Simulation summary

r²SCAN+U+rVV10 gives KMnRuBr6 (P312, #149) (remark: the magnetic order is undecided) a total spin moment of 4.00 μB per formula unit.
r²SCAN gives Zr4CoGe3 (Pm, #6) a total spin moment of 0.00 μB per formula unit.
r²SCAN+rVV10 predicts that Cd2GeSe4 (I-4, #82) has a total spin moment of 0.00 μB per formula unit.
r²SCAN+rVV10 predicts that NiICl (I4/m, #87) has a total spin moment of 0.00 μB per formula unit.
r²SCAN predicts that Li6Ir2O7 (C2/m) has a total spin moment of 0.00 μB per formula unit.
r²SCAN predicts that ThSbTe (P4/nmm) has a total spin moment of 0.00 μB per formula unit.
r²SCAN+U gives FeScRuO5 (Pmc21, #26) (remark: the magnetic order is undecided) a total spin moment of 0.00 μB per formula unit.
r²SCAN predicts that HoMgPt (P-62m, #189) (remark: 4f moments left out) has a total spin moment of 0.00 μB per formula unit.
BEEF-vdW predicts that FeRu3Co2Ni2 (Fmm2) (remark: another spin order may be lower) has a total spin moment of 4.97 μB per formula unit.
r²SCAN predicts that Na2RuO4 (P21/c) has a total spin moment of 0.00 μB per formula unit.
r²SCAN predicts that ThIrPdPt (Pmmm, #47) has a total spin moment of 0.00 μB per formula unit.
r²SCAN predicts that Mo3VS7Se (P3m1) (remark: another spin order may be lower) has a total spin moment of 0.96 μB per formula unit.
r²SCAN predicts that Mg6B14O26(SO4) (R3, #146) has a total spin moment of 0.00 μB per formula unit.
PBE gives Gd2SSe2 (P-6m2, #187) (remark: another spin order may be lower) a total spin moment of 14.0 μB per formula unit.
r²SCANh predicts that Zn16Al16O15N16S (Cm, #8) has a total spin moment of 0.00 μB per formula unit.
rev-vdW-DF2 gives VSeTe (P-3m1, #164) (remark: another spin order may be lower) a total spin moment of 0.87 μB per formula unit.
r²SCAN predicts that La4Cu2Te3 (C2/m, #12) has a total spin moment of 0.00 μB per formula unit.
r²SCAN+rVV10 predicts that CuGaTe2 (Pna21) has a total spin moment of 0.00 μB per formula unit.
r²SCAN gives KBaYWO6 (P4/nmm) a total spin moment of 0.00 μB per formula unit.
r²SCAN+U gives Sr2FeScO5 (P21/c) a total spin moment of 0.00 μB per formula unit.
r²SCAN predicts that silver metaniobate (I4cm, #108) has a total spin moment of 0.00 μB per formula unit.
r²SCAN+rVV10 gives MoVSeTe3 (P3m1, #156) (remark: another spin order may be lower) a total spin moment of 1.01 μB per formula unit.
r²SCAN gives MoFe (Cmmm, #65) a total spin moment of 0.00 μB per formula unit.
optB86b-vdW predicts that Ta3Nb2CrC6 (P3m1, #156) (remark: another spin order may be lower) has a total spin moment of 1.61 μB per formula unit.
r²SCAN predicts that HoBO3 (R-3c) (remark: 4f moments left out) has a total spin moment of 0.00 μB per formula unit.
PBE+U gives Na2V2O3F2 (C2/m) a total spin moment of 0.00 μB per formula unit.
r²SCAN+rVV10 gives Rb2K4SbP (R-3m, #166) a total spin moment of 0.00 μB per formula unit.
r²SCAN gives BaPb3 (P63/mmc) a total spin moment of 0.00 μB per formula unit.
r²SCAN gives NaTl9Te6 (I4/m, #87) a total spin moment of 0.00 μB per formula unit.
r²SCAN+rVV10 gives C20H12MnN2O4 (C2/c, #15) a total spin moment of 0.00 μB per formula unit.
r²SCAN gives KSi3As2P (Pbam, #55) a total spin moment of 0.00 μB per formula unit.
r²SCAN+rVV10 predicts that OsIrGeAs3 (Pm, #6) has a total spin moment of 0.00 μB per formula unit.